DFT results

We ran PBE+D3 on wulfenite (PbMoO4) [I41/a] (remark: D3 may have made this false; the highest polar mode's) and found that its TO phonon at Γ is 752 cm⁻¹.